Computed values

With r2SCAN meta-GGA, we obtain for LaTaN3 (Pmmm, no. 47) a conventional cell volume of 135.7 Å³ and a number of atoms in the cell of 10.
Calculations on BaPbHfZrO6 (Pmmm, no. 47) with revPBE yield a cell volume (10 atoms) of 150.4 Å³.
Calculations on Sn3TaC (Pm-3m, no. 221) with GGA-PBEsol yield a unit-cell volume of 96.96 Å³ and a number of atoms in the cell of 5.
Calculations on NiPdH (P4/mmm) with r2SCAN meta-GGA yield a volume of the conventional unit cell (Z = 1) of 28.35 Å³.
Calculations on BaNi2Ge2 (Cmcm, no. 63) with r2SCAN+rVV10 yield a cell volume V (20 atoms) of 403.2 Å³.
Calculations on SnAu2InBi (P3m1) with r2SCAN+rVV10 yield a conventional cell volume (10 atoms) of 275.4 Å³.
With r2SCAN meta-GGA, we obtain for ordered In0.75Ga0.25As0.25Sb0.75 (R3m, no. 160) a cell volume V (hexagonal axes) of 766.4 Å³, a number of atoms in the cell of 24 and a volume per atom of 31.93 Å³.
With MACE-MPA-0 (machine-learned potential), we obtain for NaBa4Ta3O12 (Im-3m) a volume of the conventional unit cell (40 atoms) of 589.1 Å³.
With GGA-PBEsol, we obtain for Pb2CGe (Pmn2_1, no. 31) a volume of the conventional unit cell of 194.4 Å³ and a number of atoms in the cell of 8.
With r2SCAN meta-GGA, we obtain for Sc2ZrNi2 (R-3, no. 148) a volume of the unit cell (hexagonal axes, 45 atoms) of 813.1 Å³.
Calculations on cubic CsPbF3 (Pm-3m) with r2SCAN meta-GGA yield a unit-cell volume (5 atoms) of 113.0 Å³.
Calculations on LaMgAg (P-62m, no. 189) with r2SCAN meta-GGA yield a volume of the unit cell (Z = 3) of 236.4 Å³ and a volume per atom of 26.27 Å³.
Calculations on K2SrCd2S4 (C2/m) with r2SCAN+rVV10 yield a volume of the conventional unit cell (18 atoms) of 484.7 Å³.
With r2SCAN meta-GGA, we obtain for CaAgAu2Ga2 (P-3m1, no. 164) a volume of the unit cell (Z = 1) of 117.7 Å³ and a volume per atom of 19.62 Å³.
With r2SCAN meta-GGA, we obtain for Hf2FeN (R-3m, no. 166) a conventional cell volume (hexagonal axes, Z = 3) of 173.4 Å³.
With rVV10, we obtain for ordered HfS0.5SeTe0.5 (P3m1, no. 156) a volume of the unit cell (6 atoms) of 157.7 Å³.